Calculated properties

At the PET-MAD-S 1.6+D3(BJ) (machine-learned potential) level, Na2MgGeS4 (space group I-42m) shows a conventional cell volume of 319.0 Å³ and a number of formula units Z of 2.

According to SevenNet-l3i5 (machine-learned potential), BiGaTeO6 (space group P312) has a conventional cell volume (Z = 1) of 119.5 Å³.

At the r2SCAN level, Rb2TeAt6 (space group I4/m) shows a volume of the conventional unit cell (18 atoms) of 861.7 Å³.

According to r2SCAN, Ta3Re (space group Pm-3n) has a unit cell volume of 137.8 Å³, a number of formula units Z of 2 and a volume per atom of 17.23 Å³.

At the r2SCAN level, LuInAl2As4 (space group P4/mmm) shows a unit cell volume of 167.6 Å³ and a number of formula units Z of 1.

According to HSE06+D3, BiSCl (space group P2_1/m) has a cell volume V of 174.8 Å³ and a number of atoms in the cell of 6.

According to r2SCAN+rVV10, Be4Si2CN4 (space group I-4m2) has a unit cell volume of 176.0 Å³ and a number of formula units Z of 2.

At the r2SCANh level, MgHgSnSiP4 (space group I-4) shows a volume of the unit cell of 365.9 Å³ and a number of formula units Z of 2.

According to OFR2, V4Cr3Ru (space group Pmmm) has a unit cell volume (Z = 1) of 98.32 Å³.

According to HSE12s, HfIr (space group P4/mmm) has a volume of the conventional unit cell of 33.85 Å³, a number of formula units Z of 1 and a volume per atom of 16.92 Å³.

At the EAM (force field) level, AgCu2Pt (space group P-6m2) shows a unit cell volume of 55.57 Å³, a number of formula units Z of 1 and a volume per atom of 13.89 Å³.

At the GFN1-xTB (tight binding) level, Al5P2As3 (space group I-4m2) shows a volume of the conventional unit cell of 430.6 Å³ and a number of formula units Z of 2.

According to PBEsol, α-Sn has a volume of the conventional unit cell (8 atoms) of 283.5 Å³.

According to SevenNet-0 (machine-learned potential), α-quartz SiO2 has a volume of the unit cell (9 atoms) of 120.3 Å³.

At the LDA level, Li2SrNb2O7 (space group I4/mmm) shows a volume of the conventional unit cell (24 atoms) of 277.2 Å³.

At the PBEsol level, K2AuBiI6 (space group Fm-3m) shows a unit-cell volume (Z = 4) of 1668 Å³.

At the r2SCAN level, SiBCP (space group R3m) shows a unit cell volume (hexagonal axes) of 132.2 Å³, a number of atoms in the cell of 12 and a volume per atom of 11.02 Å³.

At the PET-MAD-S 1.6 (machine-learned potential) level, AlB2-type TaB2 (space group P6/mmm) shows a unit cell volume (3 atoms) of 27.36 Å³.

At the PBEsol level, ZrTiGe2 (space group Pmma) shows a unit-cell volume (8 atoms) of 136.9 Å³.

According to rVV10, TiZr2S6 (space group C2/m) has a unit cell volume of 395.6 Å³, a number of formula units Z of 2 and a volume per atom of 21.98 Å³.

At the LDA level, AlB3N4 (space group P-43m) shows a unit cell volume (8 atoms) of 54.60 Å³ and a volume per atom of 6.824 Å³.

At the CHGNet 0.3.0 (machine-learned potential) level, PbHgSe2 (space group P-4m2) (remark: doubtful: it relaxed to a cell whose proportions differ from the given one's by over 8%) shows a cell volume (Z = 1) of 137.0 Å³.

At the HSEsol level, BaSrAg2P2 (space group Pmma) shows a volume of the conventional unit cell of 287.8 Å³, a number of atoms in the cell of 12 and a volume per atom of 23.98 Å³.

At the vdW-DF2 level, TcN (space group Fm-3m) shows a volume of the conventional unit cell (Z = 4) of 88.15 Å³.

According to PET-MAD-S 1.6 (machine-learned potential), In3Ga2AsSb4 (space group Cm) has a unit cell volume of 621.3 Å³ and a number of formula units Z of 2.

At the r2SCAN+rVV10 level, NiBTe3 (space group P-3m1) shows a cell volume V of 230.1 Å³ and a number of atoms in the cell of 10.

According to LDA, RbO2Cl (space group Cmcm) has a volume of the unit cell (16 atoms) of 290.7 Å³.

At the PBEsol level, Y4AuCd (space group P4/mmm) shows a cell volume of 158.0 Å³ and a number of atoms in the cell of 6.

At the r2SCAN level, Tl3CuSn2S6 (space group P6_3) shows a volume of the unit cell (Z = 2) of 575.0 Å³.

At the PET-OMat-S (machine-learned potential) level, ZnS (space group P6_3mc) shows a volume of the conventional unit cell (Z = 14) of 565.7 Å³ and a volume per atom of 20.20 Å³.

At the PBE level, Al4AsP3O16 (space group I-4) shows a unit cell volume of 779.1 Å³ and a number of formula units Z of 2.

At the r2SCAN level, Ga4PSb3 (space group Pmm2) shows a unit cell volume of 211.7 Å³ and a number of formula units Z of 1.